## YAuZn (space group P-62m, No. 189)
DFT (r2SCAN) results
Y 4d partial density of states at the Fermi level per eV per Y atom: 1.06
Au 5d partial density of states at the Fermi level per eV per Au atom: 0.064
Zn 3d partial density of states at the Fermi level per eV per Zn atom: 0.007

## Y2H2SeS3 (space group Pm), -1.5% uniaxial strain along [010]
PET-OMat-S+D3(BJ) (machine-learned potential) results
cell volume per atom: 21.2 Å3/atom